compound; space group; system; theory; wave-like tunneling fraction of the lattice thermal conductivity at room temperature from the Boltzmann transport equation in r2SCAN with the mass of one element altered [%]; r2SCAN BTE 4ph share of heat-carrying phonon scattering at room temperature with mass substitution on one element [%]; Λ50 at room temperature (phonon BTE, r2SCAN, mass of one element changed) [nm]; κL along a at room temperature (BTE, r2SCAN, one element's mass modified) [W/m·K]; κL along b at room temperature (r2SCAN, phonon BTE, modified mass for one element) [W/m·K]; r²SCAN Boltzmann transport lattice thermal conductivity κ_lat along c at room temperature with an artificial mass for one element [W/m·K]
AlGaS3; Cc, No. 9; temperature: 300, mass of: Ga, mass: 178.5; Boltzmann equation in r²SCAN, with Ga's mass set to 178.5; 0.81; 8.0; 198.1; 7.52; 6.56; 10.69
9R-BaGeO3; R-3m, No. 166; temperature: 300, mass of: Ge, mass: 28.1; Boltzmann equation in r²SCAN, with Ge's mass set to 28.1; 8.90; 6.5; 29.4; 4.99; 4.99; 7.14
Bi2Se3; R-3m, No. 166; temperature: 300, mass of: Se, mass: 127.6; Boltzmann equation in r²SCAN+rVV10, with Se's mass set to 127.6; 6.00; 8.0; 24.0; 2.51; 2.51; 0.69